Calculated properties

Within HSE06, on the structure from r2SCANh, AgAlGeSe4 (I-4) is found to have an optical dielectric constant ε$_∞$ calculated with HSE06 of 6.43.